Computed values

| formula | symmetry | functional | result |
|---|---|---|---|
| YAu3 | Fm-3m | r2SCAN | volume-normalized absorption cross section of a small nanosphere in water (400–700 nm) 39 μm²/μm³; volume-normalized absorption cross section of a small nanosphere in water (700–1350 nm) 2.1 μm²/μm³ |
| cubic calcium sulfide (100)/cubic scandium fluoride (100) interface | - | r2SCAN+rVV10 | interface separation energy 0.87 J/m^2; shortest interfacial contact distance 2.22 Å; interface dipole potential step ΔV -2.08 eV |
| Hf4Pd2In5 | P2/m | r2SCAN | average volume of hafnium atoms by Bader partitioning 16.2 Å³; average volume of palladium atoms by Bader partitioning 20.8 Å³; average volume of indium atoms by Bader partitioning 24.7 Å³ |
| Zr4Mn3Fe3Ni2 | P-6m2 | r2SCAN | magnetic moment per atom 1.13 Bohr magnetons per atom |